{"formula": "Ag6Pd", "sg": "#166", "xc": "r2SCAN", "volume of the conventional unit cell (hexagonal axes) [Å³]": 357.8, "number of atoms in the cell": 21}
{"formula": "Pa2PuO6", "sg": "P-3m1", "xc": "r2SCAN", "volume of the conventional unit cell (Z = 1) [Å³]": 122.5}
{"formula": "yttrium sesquiselenide", "sg": "#12", "xc": "r2SCAN", "unit cell volume [Å³]": 578.8, "number of formula units Z": 4, "volume per atom [Å³]": 28.94}
{"formula": "ClF3H2Li6", "sg": "#8", "xc": "PBEsol", "volume of the conventional unit cell (24 atoms) [Å³]": 234.0, "volume per atom [Å³]": 9.749}